Calculated properties

r2SCAN+rVV10 with HSE06 band edges run on Fd-3m Ge(111)/P-3m1 BaMg2Sb2(0001) finished: VBO (Ge − BaMg2Sb2) = 0.237 eV, CBO (Ge − BaMg2Sb2) = -0.258 eV
r²SCAN run on monoclinic HfO2 [P2_1/c], complex formed by hafnium-site lutetium and hafnium-site lanthanum (remark: the host may rearrange around La_Hf–Lu_Hf(0)) finished: (0/2−) level relative to the valence band maximum = 0.35 eV
r2SCAN+U+rVV10 run on Cs2LiNiBr6 [P-3m1] finished: heat of formation = -1.36 eV atom⁻¹
r²SCAN run on Li3N [P6/mmm], S substituting for N, 1 in 8 (remark: doubtful: the moment doesn't fit the electron count, so bands are partly filled on this k-mesh) finished: M_tot per cell = 0.704 μ_B, highest spin moment of any atom = 0.014 μ_B
r²SCAN run on Fe2CrCSn [P4/mmm], uniaxial strain ∥ [001]: -1.5% finished: frequency of the lowest Γ-point optical mode (negative values denote imaginary frequencies) = 158.5 cm⁻¹
r2SCAN+rVV10 with HSE06 band edges run on Fm-3m PbF2(110)/Pnma PbBi2S4(001) finished: VBO (PbF2 − PbBi2S4) = -2.23 eV, CBO (PbF2 − PbBi2S4) = 1.92 eV
r²SCAN run on Ca6Ag2P [P21/c] finished: volume = 32.4 A^3/atom
r2SCAN+rVV10 run on Li4Y3ScTe8 [R-3m] finished: mean energy of the filled tellurium 5p states measured from the valence band edge = -2.07 eV